First-principles data

NbWCN in No. 156 was studied in SevenNet-l3i5 (machine-learned potential), where its cell volume V equals 43.55 Å³ and its number of formula units Z equals 1. Within TM, NbAu5 in No. 65 is found to have a conventional cell volume (Z = 2) of 206.8 Å³ and a volume per atom of 17.23 Å³. Within SevenNet-0 (machine-learned potential), Pb2ZrNbO6 in Pmm2 is found to have a unit-cell volume (Z = 1) of 145.9 Å³. β-HgS in F-43m was studied in DFT (PBE), where its volume of the unit cell (8 atoms) equals 216.6 Å³. Mg2Cu3Si in R-3m was studied in DFT (PBE), where its unit cell volume (hexagonal axes, Z = 3) equals 259.4 Å³ and its volume per atom equals 14.41 Å³. Within PET-MAD-S 1.6+D3(BJ) (machine-learned potential), RbInBr4 in No. 14 is found to have a conventional cell volume of 406.3 Å³ and a number of atoms in the cell of 12. Within r2SCAN meta-GGA, Sc2HfZn in No. 123 is found to have a unit-cell volume of 83.68 Å³, a number of formula units Z of 1 and a volume per atom of 20.92 Å³. ferroelectric Pb5Al3F19 was studied in r2SCAN meta-GGA, where its conventional cell volume (Z = 4) equals 1483 Å³.